First-principles data

| compound | symmetry | case | method | result |
|---|---|---|---|---|
| BiMn2O2(PO4) | Pnma | at 300 K | r2SCAN+U | volumetric heat capacity at constant volume 2.33 MJ/(m³ K) |
| β-silver aluminate | - | - | r2SCAN meta-GGA | c-axis hole mass mh,c 2.0 m₀; mh* along b 3.9 m₀; a-axis hole mass mh,a 6.7 m₀ |